LiTlZrSe3 [P21/m]
functional: r²SCAN+rVV10
main component Vzz of the EFG tensor at Li: 0.017 ×10²¹ V/m²
(Vxx − Vyy)/Vzz at the Li site: 0.23
absolute value of the nuclear quadrupole coupling constant of lithium: 0.017 MHz
Li NQR frequency ν_NQR (highest line): 0.008 MHz
main component Vzz of the EFG tensor at Tl: -5.70 ×10²¹ V/m²
(Vxx − Vyy)/Vzz at the Tl site: 0.94

RbYHgI6 [P312]
functional: r²SCAN+rVV10
main component Vzz of the EFG tensor at I: -21.9 ×10²¹ V/m²
(Vxx − Vyy)/Vzz at the I site: 0.83
absolute value of the nuclear quadrupole coupling constant of iodine: 364 MHz
I NQR frequency ν_NQR (highest line): 99.0 MHz

tetragonal intermetallic TiMnAu4 [P4/mmm]
functional: r2SCAN meta-GGA
main component Vzz of the EFG tensor at Ti: 1.49 ×10²¹ V/m²
(Vxx − Vyy)/Vzz at the Ti site: 0.00
absolute value of the nuclear quadrupole coupling constant of titanium: 8.88 MHz
Ti NQR frequency ν_NQR (highest line): 1.90 MHz
main component Vzz of the EFG tensor at Mn: -0.17 ×10²¹ V/m²
(Vxx − Vyy)/Vzz at the Mn site: 0.00

tetragonal strontium zinc aluminum silicide Sr2Zn4AlSi3 [P-4m2]
functional: r2SCAN meta-GGA
main component Vzz of the EFG tensor at Sr: 2.72 ×10²¹ V/m²
(Vxx − Vyy)/Vzz at the Sr site: 0.61
absolute value of the nuclear quadrupole coupling constant of strontium: 20.0 MHz
Sr NQR frequency ν_NQR (highest line): 3.24 MHz
main component Vzz of the EFG tensor at Al: -3.59 ×10²¹ V/m²
(Vxx − Vyy)/Vzz at the Al site: 0.00

hexagonal platinum vanadium sulfide PtVS2 [P6_3/mmc]
functional: r2SCAN meta-GGA
main component Vzz of the EFG tensor at V: -5.47 ×10²¹ V/m²
(Vxx − Vyy)/Vzz at the V site: 0.00
absolute value of the nuclear quadrupole coupling constant of vanadium: 6.87 MHz
V NQR frequency ν_NQR (highest line): 1.47 MHz
main component Vzz of the EFG tensor at S: 3.58 ×10²¹ V/m²
(Vxx − Vyy)/Vzz at the S site: 0.00

cubic hafnium aluminum carbide Hf3Al3C [Fd-3m]
functional: r2SCAN meta-GGA
main component Vzz of the EFG tensor at Hf: -39.6 ×10²¹ V/m²
(Vxx − Vyy)/Vzz at the Hf site: 0.02
absolute value of the nuclear quadrupole coupling constant of hafnium: 3223 MHz
Hf NQR frequency ν_NQR (highest line): 691 MHz
main component Vzz of the EFG tensor at C: -0.60 ×10²¹ V/m²
(Vxx − Vyy)/Vzz at the C site: 0.00

SrNiC [P4/nmm]
functional: r²SCAN+rVV10
main component Vzz of the EFG tensor at Sr: -8.46 ×10²¹ V/m²
(Vxx − Vyy)/Vzz at the Sr site: 0.00
absolute value of the nuclear quadrupole coupling constant of strontium: 62.4 MHz
Sr NQR frequency ν_NQR (highest line): 10.4 MHz
main component Vzz of the EFG tensor at Ni: 0.80 ×10²¹ V/m²
(Vxx − Vyy)/Vzz at the Ni site: 0.00

rhombohedral potassium lithium zirconium oxide KLi6ZrO6 [R-3m]
functional: r2SCAN meta-GGA
main component Vzz of the EFG tensor at K: -0.17 ×10²¹ V/m²
(Vxx − Vyy)/Vzz at the K site: 0.00
absolute value of the nuclear quadrupole coupling constant of potassium: 0.241 MHz
K NQR frequency ν_NQR (highest line): 0.121 MHz
main component Vzz of the EFG tensor at Li: 0.22 ×10²¹ V/m²
(Vxx − Vyy)/Vzz at the Li site: 0.26